Computed values

* PtTeSe3S in P1, #1: rVV10 volume of the unit cell (12 atoms) 299.1 Å³
* InSb3O6(PO4)2 in C2/m: r2SCAN+rVV10 cell volume 1508 Å³, number of formula units Z 4
* ordered TiW0.5Mo0.5C2 in P2/m, #10: DFT (PBEsol) unit cell volume (8 atoms) 79.87 Å³
* NaLuSe2 in R-3m: r2SCAN+rVV10 volume of the unit cell (hexagonal axes) 289.2 Å³, number of formula units Z 3
* ordered Hf0.5Ti0.5O2 in P-4m2, #115: AM05 conventional cell volume (6 atoms) 61.97 Å³
* WZr2Mo2C5 (tungsten zirconium molybdenum carbide) in R3m, #160: DFT (r2SCAN) cell volume (hexagonal axes, Z = 3) 340.6 Å³, volume per atom 11.35 Å³
* B2 FeCo in Pm-3m, #221: DFT (PBEsol) volume of the conventional unit cell (Z = 1) 22.20 Å³
* AgInSeS in I212121: r2SCAN+rVV10 volume of the unit cell 412.5 Å³, number of formula units Z 4, volume per atom 25.78 Å³
* NaScTe2 in R-3m: r2SCAN+rVV10 unit cell volume (hexagonal axes, 12 atoms) 341.3 Å³, volume per atom 28.44 Å³
* Mg2NiO3 (magnesium nickel oxide) in Immm, #71: r2SCAN+rVV10 unit-cell volume (12 atoms) 109.3 Å³
* CuP2O6 in C2/c: DFT (PBEsol) unit cell volume (36 atoms) 447.5 Å³
* CoPt2Ge4 (cobalt platinum germanide) in C2/m, #12: MACE-MPA-0 (machine-learned potential) cell volume 232.5 Å³, number of atoms in the cell 14
* cesium sulfide (Cs2S) in Fm-3m, #225: HSE06+D3 unit cell volume (12 atoms) 505.2 Å³, volume per atom 42.10 Å³
* ordered CdS0.5Se0.5 in Cm, #8: MACE-MPA-0+D3(BJ) (machine-learned potential) volume of the unit cell 649.4 Å³, number of atoms in the cell 24
* Ba3PdO4 (barium palladium oxide) in I4/mmm, #139: r2SCAN+rVV10 unit cell volume 285.3 Å³, number of formula units Z 2, volume per atom 17.83 Å³
* ordered InSb0.75P0.25 in Pmm2, #25: hybrid DFT (HSE06) unit-cell volume 259.8 Å³, number of atoms in the cell 8, volume per atom 32.47 Å³